Crystal	Symmetry	System	measured	Theory	Remark	Result
a-Ba$_{0.6}$Ta$_{0.4}$O$_{1.6}$ gate dielectric on MoSe$_{2}$ monolayer	-	-	-	dielectric-dependent PBE0	a learned potential made the glass; this method failed its lab check	computed electronic band gap of the insulating layer 5.909 eV
rhombohedral Lu$_{3}$Mg$_{2}$MnS$_{8}$	R$\bar{3}$m, #166	-	-	r2SCAN	-	net magnetization 0.15 T; P(E$_{F}$) 100 %
tetragonal RaPbF$_{4}$	P4/nmm, #129	-	-	HSE06	-	computed energy gap 5.26 eV
TaNi2Ru	Cmcm	-	-	r2SCAN	-	total magnetic moment per atom 0.19 μB per atom
Cu2CdSiSe1.5S2.5	Pmn21	random alloy	-	r2SCAN	-	enthalpy of formation -0.57 eV atom⁻¹
cubic ordered Cd$_{0.75}$Zn$_{0.25}$S	P$\bar{4}$3m, #215	neutral Zn vacancy ($\mathrm{V_{Zn}}$), Zn-rich limit	-	r2SCAN	-	change in total magnetic moment 0.0 Bohr magnetons
BaScCuSe3	Cmcm	-1.5% uniaxial strain along [100]	-	SevenNet-l3i5 (machine-learned potential)	-	E$_{strain}$ 1.301 meV/atom; σ$_{uniaxial}$ (tensile > 0) -1.133 GPa
β-PrZnPO	-	holes	-	r2SCAN + spin-orbit coupling	-	S at carrier concentration 1e+18 cm⁻³ and T = 300 K 508 uV/K; S at carrier concentration 1e+19 cm⁻³ and T = 300 K 316 uV/K; S at carrier concentration 1e+20 cm⁻³ and T = 300 K 145 uV/K; S at carrier concentration 1e+21 cm⁻³ and T = 300 K 23 uV/K
millerite (nickel sulphide)	R3m, #160	-	formation enthalpy = -82 kJ/mol (millerite, 298.15 K)	HSE06	-	enthalpy of formation -0.58 eV atom⁻¹
rhombohedral COTe	R3m, #160	uniaxially strained by +2% along [11$\bar{2}$0]	-	SCAN0	-	computed minimum direct band gap 5.019 eV
cubic Sc$_{3}$Os$_{4}$In	Im$\bar{3}$m, #229	-	-	r2SCAN	-	maximum local magnetic moment 0.34 Bohr magnetons; net magnetization 0.12 T; abs((N_↑ − N_↓)/(N_↑ + N_↓)) at E$_{F}$ 17 %; energetic preference for ferromagnetism over the lowest-lying alternative ordering 8 meV per magnetic atom
tetragonal Li$_{3}$SbSe$_{4}$	I4/mmm, #139	-	-	LAK	doubtful: it includes the strain energy of another functional's geometry	enthalpy of formation -0.67 eV atom⁻¹
hexagonal W$_{3}$Se$_{4}$S$_{2}$	P$\bar{6}$m2, #187	F at the S position ($\mathrm{F_{S}}$)	-	DD-RSH-CAM	The perfect crystal gains by a distortion that a defect or a carrier set off in another calculation, so it is probably unstable at 0 K, and these numbers are for the undistorted form	(+1/0) donor level above the valence band 0.30 eV; donor ionization energy (+1/0) 0.87 eV
monoclinic CsV$_{2}$P$_{5}$O$_{16}$	Pc, #7	-	-	r2SCAN+U	-	CBM effective mass 42.00 m₀
monoclinic Au$_{6}$In$_{2}$Ag	C2/m, #12	-	-	BEEF-vdW	-	mean atomic volume 19.8 Å^3/atom
In3GaO6	Ia-3	F on O's site, in the growth that favours it most	-	r2SCAN with HSE06 band edges	further charges may be stable	charge-state +1 formation energy (E$_{F}$ at the VB maximum) -2.79 eV; charge-state 0 formation energy (E$_{F}$ at the VB maximum) -0.07 eV